First-principles data

HSE06 predicts that monoclinic C₆O₁₀N₁₀F₂ (space group P2₁/c) has an electron effective mass along the lightest direction of 20 m0, an n-type DOS effective mass of 23 m0, an effective DOS Nc (T = 300 K) of 2.8e+21 cm^-3, a hole effective mass mp* of 40 m0, a mh* in the lightest direction of 18 m0 and a hole DOS mass mdh of 19 m0.